Computed values

| Formula | Symmetry | Case | measured | Theory | Remark | Result |
|---|---|---|---|---|---|---|
| CsRb2Np3O12 | R-3m | - | - | r²SCAN shifted to the HSE06 gap | - | static refractive index n(0) 2.03; clamped-ion dielectric permittivity ε(∞) 4.13; refractive index at 589 nm 2.14; long-wavelength birefringence 0.120; birefringence (λ = 589 nm) 0.215; Vd 11 |
| FeLi₄SbPo₂O₁₂ | P1, no. 1 | 121Sb Mössbauer effect | - | r2SCAN | - | Sb IS vs. InSb 8.11 mm/s; quadrupole coupling eQV_zz at the Sb site 1.59 mm/s; Vzz at the Sb nucleus -3.63 ×10²¹ V/m²; EFG asymmetry parameter η at the Sb site 0.05 |
| Zn3TeS2 | Cc | - | - | r2SCAN | - | atomic volume 22.3 Å³/atom |
| In₆Te₇ | P2₁/m, no. 11 | - | - | r²SCAN+rVV10 | - | In–In nearest-neighbor distance 2.82 angstrom; shortest In–Te bond length 2.86 angstrom |
| U₂CeCs₃S₆ | C2/m, no. 12 | - | - | r²SCAN+rVV10 | - | occupation n_5p per Cs atom 6.0; centre of gravity of the occupied Cs 5p states with respect to the top of the valence band -10.22 eV; occupation n_5d per Ce atom 1.7; occupation n_4f per Ce atom 1.2; centre of gravity of the occupied Ce 4f states with respect to the top of the valence band -0.62 eV; occupation n_6d per U atom 1.9 |
| In₂Li₂GeSe₆ | Cc, no. 9 | - | band gap = 2.3 eV | B3LYP | - | computed minimum direct band gap 2.49 eV |
| Hg₄PbTe₃Se₂ | C2/m, no. 12 | - | - | PET-MAD-S 1.6 (machine-learned potential) | without LO-TO splitting | highest phonon wavenumber at q = 0 (without LO–TO splitting) 144 cm-1 |
| ScIr2 on β-Ga2O3(-201) | - | - | - | r2SCAN | - | specific interfacial energy -0.45 J/m2 |